We ran r²SCAN on Ba4GaO8Ta [Cmmm, #65] (calculated at 600 K) and found that its cubic forces at classical thermal displacements percent of harmonic is 23, its four phonon percent of heat carrying phonons scattering is 14 and its tunnelling percent of conductivity is 22.
When chromium(II) oxide [Cccm, #66] (calculated at 300 K) is calculated with r2SCAN+U, the cubic forces at classical thermal displacements percent of harmonic is 17, the four phonon percent of heat carrying phonons scattering is 15 and the tunnelling percent of conductivity is 0.00.
We ran r²SCAN on BiO8Pt3 [P63mc, #186] (calculated at 300 K) and found that its cubic forces at classical thermal displacements percent of harmonic is 12, its four phonon percent of heat carrying phonons scattering is 3 and its tunnelling percent of conductivity is 3.
We ran r²SCAN on sulvanite-type copper tantalum selenide [P-43m, #215] (calculated at 600 K) and found that its cubic forces at classical thermal displacements percent of harmonic is 26, its four phonon percent of heat carrying phonons scattering is 17 and its tunnelling percent of conductivity is 4.
We ran r²SCAN on NaO6ScSi2 [C2/c, #15] (calculated at 600 K) and found that its cubic forces at classical thermal displacements percent of harmonic is 19, its four phonon percent of heat carrying phonons scattering is 20 and its tunnelling percent of conductivity is 30.
We ran r²SCAN on Bi2CeLi3 [P-3m1, #164] (calculated at 600 K) and found that its cubic forces at classical thermal displacements percent of harmonic is 30, its four phonon percent of heat carrying phonons scattering is 34 and its tunnelling percent of conductivity is 6.
We ran r²SCAN on Ca2Mg2GeSi [P4mm] (at 300 K) and found that its cubic forces at classical thermal displacements percent of harmonic is 17, its four phonon percent of heat carrying phonons scattering is 7 and its tunnelling percent of conductivity is 2.
When P-copper tungsten sulfide (calculated at 600 K) is calculated with r2SCAN+rVV10, the cubic forces at classical thermal displacements percent of harmonic is 24, the four phonon percent of heat carrying phonons scattering is 18 and the tunnelling percent of conductivity is 4.
We ran r²SCAN on Cu2K3O4 [Cmcm, #63] (calculated at 300 K) and found that its cubic forces at classical thermal displacements percent of harmonic is 21, its four phonon percent of heat carrying phonons scattering is 10 and its tunnelling percent of conductivity is 13.
We ran r2SCAN+rVV10 on C3H4LiN7O [P-1] (at 300 K) and found that its cubic forces at classical thermal displacements percent of harmonic is 11.
We ran r2SCAN+U on CrMn3O8 [P63mc, #186] (calculated at 600 K) and found that its cubic forces at classical thermal displacements percent of harmonic is 18, its four phonon percent of heat carrying phonons scattering is 4 and its tunnelling percent of conductivity is 7.
When Sr2Ta2O7 [C2/m] (at 300 K) is calculated with r²SCAN, the cubic forces at classical thermal displacements percent of harmonic is 15, the four phonon percent of heat carrying phonons scattering is 15 and the tunnelling percent of conductivity is 8.
We ran r2SCAN+U on MgNiPdF6 [P42nm] (at 300 K) and found that its cubic forces at classical thermal displacements percent of harmonic is 22, its four phonon percent of heat carrying phonons scattering is 9 and its tunnelling percent of conductivity is 5.
We ran r2SCAN+rVV10 on CsSe2Yb [P63/mmc, #194] (calculated at 300 K) and found that its cubic forces at classical thermal displacements percent of harmonic is 23, its four phonon percent of heat carrying phonons scattering is 10 and its tunnelling percent of conductivity is 2.
When Ba3SiO5 [I4/mcm] (at 300 K) is calculated with r²SCAN, the cubic forces at classical thermal displacements percent of harmonic is 16.
We ran r2SCAN+U on B2Ba2MnO6 [R-3m, #166] (calculated at 300 K) and found that its cubic forces at classical thermal displacements percent of harmonic is 14, its four phonon percent of heat carrying phonons scattering is 20 and its tunnelling percent of conductivity is 29.
When MnNd2NiO6 double perovskite (calculated at 300 K) is calculated with r2SCAN+U, the cubic forces at classical thermal displacements percent of harmonic is 14, the four phonon percent of heat carrying phonons scattering is 4 and the tunnelling percent of conductivity is 7.
We ran r²SCAN on CaHgO2 [R-3m] (at 600 K) and found that its cubic forces at classical thermal displacements percent of harmonic is 27, its four phonon percent of heat carrying phonons scattering is 13 and its tunnelling percent of conductivity is 3.
When Sc2S3 [P-3m1] (at 300 K) is calculated with r2SCAN+rVV10, the cubic forces at classical thermal displacements percent of harmonic is 18, the four phonon percent of heat carrying phonons scattering is 5 and the tunnelling percent of conductivity is 1.
When Ba2GeOZn [P21/m, #11] (calculated at 300 K) is calculated with r2SCAN+rVV10, the cubic forces at classical thermal displacements percent of harmonic is 23, the four phonon percent of heat carrying phonons scattering is 13 and the tunnelling percent of conductivity is 10.
We ran r²SCAN on A-type Eu2O3 [P-3m1] (at 300 K) and found that its cubic forces at classical thermal displacements percent of harmonic is 15, its four phonon percent of heat carrying phonons scattering is 8 and its tunnelling percent of conductivity is 3.
When filled skutterudite CeOs4P12 (calculated at 600 K) is calculated with r²SCAN, the cubic forces at classical thermal displacements percent of harmonic is 17, the four phonon percent of heat carrying phonons scattering is 6 and the tunnelling percent of conductivity is 3.
We ran r²SCAN on LiAlSi2O6 [C2/c] (at 300 K) and found that its cubic forces at classical thermal displacements percent of harmonic is 12 and its tunnelling percent of conductivity is 19.
We ran r²SCAN on AlInO3 [P63/mmc, #194] (calculated at 600 K) and found that its cubic forces at classical thermal displacements percent of harmonic is 20, its four phonon percent of heat carrying phonons scattering is 6 and its tunnelling percent of conductivity is 4.